Compound  Symmetry  Functional  Result
SrSnSi3O9  P-6c2  r2SCAN meta-GGA  rms vibrational amplitude of oxygen in the c direction at 298 K 0.098 angstrom; u_rms of O perpendicular to c at 298 K 0.086 angstrom
ordered CuIn0.5Ga0.5Te2  I-42m  r²SCAN+rVV10  rms vibrational amplitude of tellurium in the c direction at 298 K 0.103 angstrom; u_rms of Te perpendicular to c at 298 K 0.107 angstrom
PtGeS  Pca21  r2SCAN meta-GGA  √⟨u_a²⟩ of S at 298 K 0.063 angstrom; rms displacement u_rms of S along [010] at T = 298 K 0.063 angstrom; rms vibrational amplitude of sulfur in the c direction at 298 K 0.064 angstrom
Ti3Nb2C4  C2/m  r2SCAN meta-GGA  √⟨u_a²⟩ of Ti at 298 K 0.051 angstrom; rms displacement u_rms of Ti along [010] at T = 298 K 0.053 angstrom; rms vibrational amplitude of titanium in the c direction at 298 K 0.051 angstrom; √⟨u_a²⟩ of Nb at 298 K 0.052 angstrom; rms displacement u_rms of Nb along [010] at T = 298 K 0.050 angstrom; rms vibrational amplitude of niobium in the c direction at 298 K 0.051 angstrom